Calculated properties

compound	space group	case	method	remark	result
CaScMgPt<sub>2</sub>	I-4m2	-	r2SCAN meta-GGA	-	free-carrier plasma energy without interband screening 3.98 eV; lowest bare plasma energy over all polarisations 3.46 eV; lowest-energy plasmon 10.33 eV; solar absorptance at zero transmittance 47 %; visible transmittance T<sub>vis</sub> at a film thickness of 10 nm 37 %; spectral width of the hyperbolic regime 0.00 eV
Cs<sub>5</sub>AgO<sub>2</sub>Se	P4/mmm	-	r2SCAN+rVV10	-	band-gap shift per unit pressure -20.3 meV/GPa; calculated V(dE_g/dV) 0.46 eV; calculated hydrostatic deformation potential of the lowest direct gap (dE/d ln V) -0.56 eV; bulk modulus B 22.6 GPa
LiBiBr4	C2/m	-	r2SCAN+rVV10	-	average Bader charge of Li 0.91 e; average Bader charge of Bi 1.50 e; average Bader charge of Br -0.60 e
P2<sub>1</sub> HfZrO<sub>4</sub> (10-2) [ferroelectric hafnia (210)] with a P4/mmm TiAl (101) overlayer	-	-	r2SCAN+rVV10	this method failed a lab check: work of separation	work of separation (WoS) 1.85 J/m2
RbOH·H2O	Cmc21	holes	HSE06 + spin-orbit coupling	The holes are so heavy that they may hop rather than move in bands, which the calculation assumes	S (300 K, doping 1e+18 cm⁻³) 845 μV K⁻¹; S (300 K, doping 1e+19 cm⁻³) 647 μV K⁻¹; S (300 K, doping 1e+20 cm⁻³) 449 μV K⁻¹; S (300 K, doping 1e+21 cm⁻³) 255 μV K⁻¹
Ca<sub>2</sub>Pt<sub>3</sub>O<sub>8</sub>	R-3m	-	r2SCAN meta-GGA	-	cohesive energy with SOC 4.82 eV atom⁻¹
RbNpCl4	C2/c	-	r2SCAN+rVV10	-	ΔE<sub>hull</sub> 110 meV atom⁻¹; E<sub>coh</sub> 4.21 eV atom⁻¹; density ρ 4.13 g/cm³; ΔE<sub>f</sub> with SOC -2.339 eV atom⁻¹
I41/amd BaCu2O2(100) on R-3m LiCoO2(0001)	-	-	r2SCAN+rVV10 with HSE06 band edges	-	barrier height for holes going from the film to the substrate 1.15 eV; barrier height for electrons going from the substrate to the film -0.521 eV
plutonium disilicide	P6/mmm	-	r2SCAN meta-GGA	-	free-carrier plasma energy without interband screening 2.02 eV; lowest-energy plasmon 16.04 eV; quasi-static Q<sub>LSPR</sub> (−ε<sub>1</sub>/ε<sub>2</sub>) at 633 nm 0.03; solar absorptance at zero transmittance 42 %; visible transmittance T<sub>vis</sub> at a film thickness of 10 nm 19 %; ⟨ε<sub>2</sub>^inter⟩ (800–2500 nm) 41
MgIn<sub>2</sub>	C2/m	-	r2SCAN meta-GGA	-	spectral width of the hyperbolic regime 0.00 eV; ⟨ε<sub>2</sub>^inter⟩ (800–2500 nm) 72
BaMg<sub>3</sub>Ag	P6<sub>3</sub>/mmc	-	r2SCAN meta-GGA	-	spectral width of the hyperbolic regime 0.00 eV; ⟨ε<sub>2</sub>^inter⟩ (800–2500 nm) 30
SrAl<sub>2</sub>As<sub>2</sub>O<sub>7</sub>	R32	-	r2SCAN meta-GGA	signs depend on the cell's orientation	electronic contribution to the Pockels coefficient r<sub>11</sub> -0.69 pm/V; electronic contribution to the Pockels coefficient r<sub>41</sub> 0.00 pm/V
Au2(Se2O5)(SeO3)2	C2/c	-	r2SCAN meta-GGA	without LO-TO splitting	highest phonon wavenumber at q = 0 (without LO–TO splitting) 910 cm-1
FePt2Zn	P4/mmm	(102) surface, ending in FePt2Zn over FePt2Zn	r2SCAN meta-GGA	-	outward displacement of the outermost Pt atoms relative to the slab centre -0.08 Å; outward displacement of the outermost Zn atoms relative to the slab centre 0.11 Å; outward displacement of the outermost Fe atoms relative to the slab centre 0.00 Å
TlMgUBr<sub>6</sub>	P-31c	-	r2SCAN+U	-	onset of opposite-spin states below the top of the valence band 1.78 eV; absolute difference between majority- and minority-spin CBM energies 0.31 eV
Be<sub>2</sub>SiON<sub>2</sub>	Cmc2<sub>1</sub>	-	r2SCAN meta-GGA	-	G 167 GPa; Young's modulus (Y) 402 GPa